Calculated properties

1. Sr8TeSe3H8 [C2/m, no. 12]: PET-OMat-S (machine-learned potential) unit-cell volume (40 atoms) 845.8 Å³
2. SnCo3Mo3GeSi2 [Pm, no. 6]: r²SCAN+rVV10 unit-cell volume (10 atoms) 144.2 Å³